Task: estimate the PBEsol result for SrCaCo4O4 [I422] (remark: doubtful).
Answer: conventional cell volume (20 atoms) 287.3 Å³

Task: estimate the PET-OMAD-S (machine-learned potential) result for Pt2GeSi [P2_1/m, no. 11].
Answer: volume of the unit cell 124.2 Å³, number of formula units Z 2 and volume per atom 15.52 Å³

Task: estimate the PET-OMat-S (machine-learned potential) result for Y3Sc3AlN7 [R3m, no. 160].
Answer: unit-cell volume (hexagonal axes) 522.4 Å³ and number of atoms in the cell 42

Task: estimate the r²SCAN result for AgAl3 [P-3m1].
Answer: cell volume V 65.04 Å³, number of formula units Z 1 and volume per atom 16.26 Å³

Task: estimate the PBE+D3(BJ) result for InGaAlAs3 [P3m1].
Answer: conventional cell volume (Z = 1) 148.3 Å³

Q: What does r2SCANh give for TiTaN3 [R3c]?
A: The cell volume V (hexagonal axes, Z = 6) is 327.9 Å³ and the volume per atom is 10.93 Å³.

Q: What does r2SCAN+rVV10 give for hexagonal barium bromide?
A: The volume of the conventional unit cell is 300.6 Å³, the number of formula units Z is 3 and the volume per atom is 33.40 Å³.

Q: What does r²SCAN give for Y3AlF12 [Im-3m, no. 229]?
A: The cell volume V is 588.1 Å³ and the number of atoms in the cell is 32.